With PBEsol+SOC, we obtain for ordered Li2Mg0.5Cd0.5CoN2 (space group Pm) (remark: not the ground state) a density of states within about 0.4 eV of the Fermi level of 0.439 states/eV per atom, a largest spin moment on one atom of 2.103 μB and a largest orbital moment on one atom, in size of 0.140 μB.
With r2SCAN, against HSE06's band edges, we obtain for an Au_Ti center in ordered Hf0.25Ti0.75O2 (space group P2/c) a defect's donor level, below the conduction-band bottom of 2.55 eV, a defect's acceptor level, above the valence-band top of 1.92 eV and a defect's deepest level, from the nearer band edge of 1.92 eV.
Calculations on Zn3Al intermetallic (space group I4/mmm) with OFR2 yield a volume of 14.7 Å³ per atom.
With HSE06, we obtain for Mg3Sb2 (magnesium antimonide) (space group P-3m1) a calculated least direct gap of 1.82 eV, a calculated band gap with spin-orbit coupling of 0.49 eV and a calculated least direct gap with spin-orbit coupling of 1.70 eV. In experiments on it, the band gap is 0.82 eV (0 K).
Calculations on Ba3As14 (barium arsenide) (space group P21/c) with diffusion Monte Carlo on cohesion (with LDA's fixed nodes) yield a cohesive energy by diffusion Monte Carlo of 3.24 eV per atom.
With r2SCAN, we obtain for Ce3Pb5Sn2 intermetallic (space group Cmmm) a states at the Fermi level of 0.55 per eV per atom.
Calculations on conduction electrons in MgAl2Te2Se2 (space group C2) with HSE06 with spin–orbit coupling yield a highest power factor over relaxation time (300 K) of 5.3 ×10¹⁰ W/(m K² s), a highest power factor over relaxation time (600 K) of 20 ×10¹⁰ W/(m K² s) and a highest power factor over relaxation time (900 K) of 41 ×10¹⁰ W/(m K² s).
Calculations on Y3CoGa3Si2 (yttrium cobalt gallium silicide) (space group P-62m) with r2SCAN yield an electrons per atom (filled shells, Y 4d) of 2.2, a band centre from the Fermi level (filled shells, Y 4d) of -2.77 eV, an electrons per atom (filled shells, Co 3d) of 7.9, a band centre from the Fermi level (filled shells, Co 3d) of -1.74 eV, an electrons per atom (filled shells, Ga 4s) of 1.1 and a band centre from the Fermi level (filled shells, Ga 4s) of -7.02 eV.
Calculations on Hf2S (hafnium sulfide) (space group P63/mmc) (biaxially strained by +0.75% in the (0001) plane) with rev-vdW-DF2 yield a density of states within about 0.2 eV of the Fermi level of 0.445 states/eV per atom, an energy relative to the unstrained cell of 1.343 meV/atom and a mean in-plane stress, positive in tension of 1.657 GPa.
With PBEsol, we obtain for SrPt4Ag intermetallic (space group F-43m) a highest zone-centre vibration of the computed cell of 231.5 cm⁻¹, a Poisson's ratio (Hill average) of 0.323, a longitudinal speed of sound in a polycrystal of 4.081 km/s, a transverse speed of sound in a polycrystal of 2.086 km/s and an elastic Debye temperature of 265.2 K.
Calculations on P63/mmc MoSe2(0001) on P-3m1 Ag2BaS2(0001) with r2SCAN+rVV10 yield a work of separation of 0.50 J/m², a shortest distance across of 2.86 Å and an interface dipole of -0.32 eV.
With r2SCAN with HSE06 band edges, we obtain for a Nb_Zr center in Sr6ZrO8 (strontium zirconium oxide) (space group Fm-3m) (remark: further charges may be stable) a unpaired electrons (charge +1) of 0.00, a unpaired electrons (charge 0) of 1 and a unpaired electrons (charge -1) of 2.
With G0W0 with the Wannier-Mott model (from r2SCAN), we obtain for ZnAl2Se2S2 (space group C2) (remark: with the binding by the Wannier-Mott model) a calculated optical gap by G0W0 and the Bethe-Salpeter equation of 4.12 eV and an energy of the lowest direct exciton by G0W0 and the Bethe-Salpeter equation of 4.21 eV.
With r2SCAN, we obtain for LaNi2Ge2 (space group I4/mmm) (remark: without LO-TO splitting) a top optical phonon of 236 cm⁻¹.
With r2SCAN, we obtain for zinc-blende BePo (evaluated at temperature T = 300 K) a cubic forces at classical thermal displacements percent of harmonic of 18, a four phonon percent of heat carrying phonons scattering of 12 and a tunnelling percent of conductivity of 0.00.
With LDA, we obtain for the (010) ordered Ga0.6Al0.4P0.8Sb0.2 surface (space group Cm) (film 3.9 angstroms in thickness) (remark: doubtful: it includes the strain energy of another functional's geometry) a surface energy of 0.78 J/m².